First-principles data

At the PBEsol level, neutral interstitial lithium ($\mathrm{Li_{i}}$) in Ga$_3$AsSb$_2$ in Pmm2 (24-atom cell, μ$_i$ = μ$_i$(pure element)) (remark: doubtful) shows a defect formation energy of -0.30 eV.